DFT results

According to r2SCAN+rVV10, carbon dioxide (space group Pbcn) (remark: doubtful: it includes the strain energy of another functional's geometry) has an enthalpy of formation of -1.3 eV atom⁻¹.
According to r2SCAN shifted to the HSE06 gap, Bi3O2(PO4)2 (space group P-1) has a refractive index at 589 nm at 54° to the c axis of 1.69, a 589 nm refractive index along an indicatrix axis inclined at 21° to a of 2.09 and a principal refractive index at 589 nm (26° from b) of 2.38.
At the r2SCAN with HSE06 band edges level, Cl replacing S (Cl_S) in HK₂S₄SbZn (space group P-1) (site 2i at 0.01 0.8 0.29) shows a full width at half maximum of the emission band at 300 K for hole capture at charge 0 of 0.54 eV.
According to r2SCAN, lanthanum magnesium vanadium nitride (LaMg₂VN₄) (space group Pmn2₁) has a centroid of the La-projected phonon DOS of 123 cm-1, a centroid of the Mg-projected phonon DOS of 313 cm-1, a centroid of the V-projected phonon DOS of 385 cm-1 and a centroid of the N-projected phonon DOS of 492 cm-1.
At the r2SCAN level, Au2PdAl (space group Fmmm) shows a shear modulus of 33.8 GPa, an elastic modulus of 94.4 GPa, a Poisson's coefficient ν of 0.40, a crystal density of 13.7 g/cm^3, a K of 151 GPa and a universal anisotropy of 1.1.
At the r2SCAN level, Sc₅Ir₆In intermetallic (space group Immm) shows a reflectance at 450 nm of 35 %, a reflectance at 550 nm of 52 %, a reflectance at 633 nm of 60 % and a reflectance at 650 nm of 60 %.
According to r2SCAN+rVV10, calcium yttrium telluride (CaY₄Te₅) (space group I4/m) has a plasma frequency of 4.53 eV, an rms electron group velocity at EF of 6.78 ×10⁵ m/s, a λ × ρ0 of 17.3 ×10⁻¹⁶ Ω m², a minimum unscreened plasma frequency of 4.22 eV, a ħω_p (max) of 5.08 eV and a ρλ product along the best axis of 14.5 ×10⁻¹⁶ Ω m².
At the r2SCAN+rVV10 level, BaMnS2 (space group Pnma) shows a main component Vzz of the EFG tensor at Ba of 2.99 ×10²¹ V/m², an EFG asymmetry parameter η at the Ba site of 0.44, an absolute value of eQV_zz/h at the barium nucleus of 17.1 MHz, a max. NQR freq. (Ba) of 8.81 MHz, a main component Vzz of the EFG tensor at Mn of 1.58 ×10²¹ V/m² and an EFG asymmetry parameter η at the Mn site of 0.61.
At the r2SCAN with HSE06's shift level, non-crystalline Sb₀.₃₈Te₀.₃₄Se₀.₂₈ (remark: a learned potential made the glass) shows an index of refraction at 1550 nm of 4.089.
According to r2SCAN with HSE06 band edges, In vacancy in In2S3 (space group I41/amd) (site 8e at 0 0.25 0.2, in the growth that favours it most) has an E_form (EF at midgap) of 1.74 eV.
At the HSE06 level, strontium palladium oxide (Sr₄Pd₄O₁₁) (space group Pm) shows a computed band gap Eg of 0.9 eV.
At the r2SCAN+U+rVV10 level, BrClMn (space group C2/m) shows a Mn 3d orbital occupancy per atom of 5.2, a band center ε_3d − E_VBM of occupied Mn states of -3.07 eV, a Br 4p orbital occupancy per atom of 5.6, a band center ε_4p − E_VBM of occupied Br states of -2.09 eV, a Cl 3p orbital occupancy per atom of 5.6 and a band center ε_3p − E_VBM of occupied Cl states of -2.82 eV.
According to optB88-vdW, cadmium monoxide (space group Fm-3m) has a K0 of 149 GPa. In the lab, it shows a bulk modulus of 148 GPa (halite, static compression).
According to r2SCAN, Cu₄Zn₃Ga intermetallic (space group P4/mmm) has a N(EF) of 0.22 per eV per atom.
According to HSE06, Bi₁₂FO₂₇PdTa₃ (space group P1) has a computed smallest direct gap of 2.30 eV.
According to HSE06 + SOC, the junction between Cd₀.₀₆₂₅Mg₀.₉₃₇₅Se₀.₅Te₀.₅ and Hg₀.₃₁₂₅Zn₀.₆₈₇₅S₀.₀₆₂₅Te₀.₉₃₇₅ on GaSb(001) has a CBO (Hg₀.₃₁₂₅Zn₀.₆₈₇₅S₀.₀₆₂₅Te₀.₉₃₇₅ relative to Cd₀.₀₆₂₅Mg₀.₉₃₇₅Se₀.₅Te₀.₅) of -0.641 eV, a VBO (Cd₀.₀₆₂₅Mg₀.₉₃₇₅Se₀.₅Te₀.₅ relative to Hg₀.₃₁₂₅Zn₀.₆₈₇₅S₀.₀₆₂₅Te₀.₉₃₇₅) of -1.060 eV, a computed bandgap of Cd₀.₀₆₂₅Mg₀.₉₃₇₅Se₀.₅Te₀.₅ of 2.751 eV and a computed bandgap of Hg₀.₃₁₂₅Zn₀.₆₈₇₅S₀.₀₆₂₅Te₀.₉₃₇₅ of 1.050 eV.
At the a fit to the RPA's screening (on r2SCAN's bands) level, As₄CdHgSi₂ (space group Pc) shows a screening wavenumber of 1.20 Å⁻¹.
According to r2SCAN, BrCeCu₆O₈ (space group Fm-3m) has a percentage of solar radiation absorbed by an opaque slab of 74 %, a T_vis of a 10 nm film of 57 % and an average interband contribution to Im(ε) in the 800–2500 nm range of 4.4.
At the r2SCAN+rVV10 level, lanthanum bismuth bromide (La₄Bi₃Br) (space group I4/mmm) shows an equilibrium crystal shape (ECS) elongation of 1.06, a flatness of the minimum-surface-energy crystal shape of 1, a Wulff-averaged surface energy of 0.61 J/m2 and a nanoparticle formation energy (size 5 nm) of -1.180 eV atom⁻¹.
According to HSE06 + SOC, AsSSi (space group P-1) has a σ/τ (undoped, 900 K) of 5.1e-05 ×10¹⁸ per Ω m s.
At the r2SCAN+rVV10 level, thulium gallium sulfide (Tm₄GaS₃) (space group I4/mmm) shows an equilibrium crystal shape (ECS) elongation of 1.05, a flatness of the minimum-surface-energy crystal shape of 1, a Wulff-averaged surface energy of 1.02 J/m2, a nanoparticle formation energy (size 5 nm) of -1.736 eV atom⁻¹, an equilibrium morphology sphericity of 0.82 and a proportion of the equilibrium crystal habit covered by {001} faces of 28.9 %.
According to r2SCAN, a dilute Sn impurity in NiCu₇ intermetallic (space group Fm-3m) (remark: it replaces Cu; with a chemical potential of 0.0 eV for the replaced atom) has a heat of solution ΔH_sol from the pure element of 0.23 eV.
At the MS1 level, Al₂AsGa₂N₂P (space group Amm2) (1 + 1 superlattice) shows an optical reflectivity at a wavelength of 589 nm of 23.47 %, an index of refraction at 589 nm of 2.843, a k at 589 nm of 0.302 and a k at 193 nm of 2.410.
At the r2SCAN level, GeIr₂LaSi (space group I4mm) shows an electron–phonon coupling constant λ of 0.25, a percentage of the electron-phonon coupling constant λ from the three lowest branches of 30 %, a SC transition temperature (Tc) of 0.00 K, a Tc^aniso of 0.00 K, a Sommerfeld constant γ including the electron-phonon factor (1 + λ) of 4.3 mJ/(K² mol of formula units) and a DOS at EF summed over both spin channels of 0.29 per eV per atom.